According to HSE06+D3, orthorhombic BiMg2VO6 [Pnma, orthorhombic] (remark: of the electrons alone, at long wavelengths) has a refractive index of 1.91 and a birefringence of 0.131.

At the r2SCAN, of the electrons alone, at long wavelengths level, B22P3S4 [P-3m1] shows a refractive index of 2.498 and a birefringence of 0.342.

At the HSE06, on the structure from r2SCAN+U, of the electrons alone, at long wavelengths level, monoclinic Mn5V4O12 [C2/c, monoclinic] shows a refractive index of 2.270 and a birefringence of 0.176.

At the HSE06, of the electrons alone, at long wavelengths level, triclinic ordered Zr0.875Ti0.125NbO3N [P1, triclinic] shows a refractive index of 2.561 and a birefringence of 0.105.

At the PBEsol level, γ-CuCl (on the r2SCAN structure) (remark: on the structure from r²SCAN, of the electrons alone, at long wavelengths) shows a refractive index of 2.38 and a birefringence of 0.000. In the lab, it shows a refractive index of 1.973 (at 589 nm).